First-principles data

## MgZrCoIr (F-43m)
r2SCAN meta-GGA results
shear modulus of elasticity: 65.8 GPa
Young's modulus: 172 GPa
Poisson ratio: 0.30
density: 9.65 g/cm^3
bulk modulus: 146 GPa
universal elastic anisotropy index: 0.31

## tetragonal HfPt$_8$ (I4/mmm)
r2SCAN meta-GGA results
heat of formation: -0.56 eV atom⁻¹

## CsFeMoO5 (Pnma)
r2SCAN+U results
density: 3.56 g/cm^3
formation energy ΔE$_{cp}$ relative to the most competing phases: 48 meV per atom

## chalcostibite copper antimony disulfide
r2SCAN+rVV10 results
r2SCAN-BTE phonon thermal conductivity at 300 K, maximised over all directions: 4.73 W/(m·K)

## V$_3$Sn(100)/Sb$_2$S$_3$(100) interface
r2SCAN+rVV10 results
remark: this method failed a lab check: work of separation
separation work: 2.60 J m⁻²

## Ta2CSe2 (R-3m)
r2SCAN+rVV10 results
K$_0$: 70 GPa

## orthorhombic Ba$_2$SiSe$_4$ (Ama2)
r2SCAN+rVV10 results
heat of formation: -1.66 eV atom⁻¹

## trigonal RbLu(SeO$_4$)$_2$ (P-3)
r2SCAN shifted to the HSE06 gap results
threshold energy for direct absorption of 1 per micrometer: 6.73 eV
calculated energy difference ΔE (absorption onset minus band gap): 0.62 eV
threshold energy for direct absorption of 10 per micrometer: 6.87 eV
α at 589 nm (direct transitions only): 0.00 per μm
ideal PCE at 0.5 μm absorber thickness (direct transitions only): 0.0 %

## YBi3S6 (P21/m)
r2SCAN shifted to the HSE06 gap + spin-orbit coupling results
calculated energy difference ΔE (absorption onset minus band gap): 0.27 eV
threshold energy for direct absorption of 10 per micrometer: 2.08 eV
α at 589 nm (direct transitions only): 11 per μm
ideal PCE at 0.5 μm absorber thickness (direct transitions only): 25.0 %

## orthorhombic Ca$_2$Ga$_2$Sn$_2$O$_9$ (Pbcn)
r2SCAN meta-GGA results
∂E$_g$/∂p: 51.0 meV/GPa
calculated band gap volume deformation potential: -6.42 eV
calculated logarithmic volume derivative of the minimum direct bandgap: -6.42 eV
bulk modulus: 126 GPa

## C2H14Mn2N2O10P2 (P1)
r2SCAN+U+rVV10 and HSE06 results
remark: signs depend on the cell's orientation
piezoelectric coefficient d$_{31}$: -1.6 pC/N
piezoelectric coefficient d$_{32}$: 0.8 pC/N
piezoelectric coefficient d$_{33}$: 1.2 pC/N
piezoelectric coefficient d$_{34}$: -0.1 pC/N
piezoelectric coefficient d$_{35}$: -5.9 pC/N
piezoelectric coefficient d$_{36}$: -0.5 pC/N

## monoclinic C$_{14}$H$_{14}$N$_4$S$_2$ (P2$_1$/c)
r2SCAN+rVV10 results
nearest-neighbour bond length d(H–N): 1.03 Å
nearest-neighbour bond length d(C–H): 1.08 Å
nearest-neighbour bond length d(C–N): 1.32 Å
nearest-neighbour bond length d(C–S): 1.67 Å

## Lu3TlN (Pm-3m)
r2SCAN meta-GGA results
Re ε$_r$ at 633 nm wavelength: 7.5
imaginary dielectric function ε$_2$(633 nm): 28

## monoclinic KCdCoCl$_5$ (C2/c)
r2SCAN+U+rVV10 results
max. atomic-sphere spin moment m$_s$: 2.59 μB

## monoclinic Y$_5$ScN$_6$ (C2/m), at 300 kelvin
r2SCAN meta-GGA results
3rd-order/2nd-order force ratio in percent for thermal displacements with classical statistics: 11
percent of heat-carrying phonon scattering due to four-phonon processes: 16

## cubic NiPd$_2$Zn (Fm-3m)
HISS results
frequency of the lowest Γ-point optical mode (negative values denote imaginary frequencies): 172.7 cm-1

## orthorhombic HfZr$_2$Pt$_4$Ge$_4$ (Immm), at 4 GPa
r2SCAN meta-GGA results
volume per atom: 16.8 Å³/atom

## cubic magnesium orthogermanate (Fd-3m), ε = +3.6% along [001], all other strain components zero
GGA-PBEsol results
calculated direct band gap: 2.964 eV
lab value: Mg2GeO4 (spinel, Fd-3m): optical gap = 5.1 eV (film, spectroscopic ellipsometry)

## CrC4 (Pnnm), on the lattice of CrB4
GGA-PBEsol results
calculated band gap: 0.00 eV

## VOBr2 (Immm)
HSE06 hybrid DFT results
calculated minimum direct energy gap: 1.10 eV

## orthorhombic ordered Hf$_{0.5}$Zr$_{0.5}$V$_2$ (F222)
r2SCAN meta-GGA results
magnitude of the V spin magnetic moment with spin-orbit coupling: 1.17 μB

## monoclinic BaWO$_2$F$_4$ (P2/c)
r2SCAN meta-GGA results
heat of formation: -3.26 eV atom⁻¹

## hexagonal Cs$_2$W$_3$O$_9$(TeO$_3$) (P6$_3$)
r2SCAN meta-GGA results
nearest-neighbour bond length d(W–O): 1.74 Å
nearest-neighbour bond length d(Te–O): 1.89 Å
nearest-neighbour bond length d(Cs–O): 3.05 Å

## rhombohedral Rb$_3$Sc(OH)$_6$ (R-3c), p-type carriers
r2SCAN + spin-orbit coupling results
remark: The holes are so heavy that they may hop rather than move in bands, which the calculation assumes
Seebeck coefficient S at T = 600 K and doping concentration 1e+18 cm⁻³: 848 uV/K
Seebeck coefficient S at T = 600 K and doping concentration 1e+19 cm⁻³: 650 uV/K
Seebeck coefficient S at T = 600 K and doping concentration 1e+20 cm⁻³: 452 uV/K
Seebeck coefficient S at T = 600 K and doping concentration 1e+21 cm⁻³: 253 uV/K